Calculated properties

Formula	Symmetry	Method	Remark	Result
Pd3TeSe5	R3	rVV10	-	volume of the unit cell (hexagonal axes) 591.0 Å³; number of atoms in the cell 27
Sn3C2Ge	P3m1	PET-OMat-S (machine-learned potential)	-	volume of the unit cell (12 atoms) 246.0 Å³; volume per atom 20.50 Å³
Ca2MgNP	P4/mmm	vdW-DF	-	volume of the unit cell 98.08 Å³; number of atoms in the cell 5
orthorhombic antiperovskite Ba3SiO	-	r²SCAN+rVV10	-	volume of the unit cell 623.4 Å³; number of atoms in the cell 20
MgTiRhTl	F-43m	PET-OMAD-S (machine-learned potential)	-	volume of the unit cell 267.9 Å³; number of formula units Z 4
Ta4Mo3	R-3m	SevenNet-l3i5 (machine-learned potential)	-	volume of the unit cell (hexagonal axes) 358.7 Å³; number of formula units Z 3
LiRhAl2	Fm-3m	DFT (PBEsol)	-	volume of the unit cell 213.9 Å³; number of formula units Z 4
URu2Si2	I4/mmm	r2SCAN meta-GGA	not the ground state; doubtful	volume of the unit cell (10 atoms) 165.7 Å³; volume per atom 16.57 Å³
NbCo3NiAg	R3m	HSE06 hybrid DFT	doubtful	volume of the unit cell (hexagonal axes) 239.3 Å³; number of atoms in the cell 18; volume per atom 13.29 Å³
W2MoSi6	C222	DFT (PBEsol)	-	volume of the unit cell (18 atoms) 239.9 Å³
(NO2)CoNF4	P2/m	r²SCAN+U+rVV10	-	volume of the unit cell 247.1 Å³; number of atoms in the cell 18
Cd6SeTe5	Pmm2	r²SCAN+rVV10	-	volume of the unit cell 401.9 Å³; number of formula units Z 1; volume per atom 33.49 Å³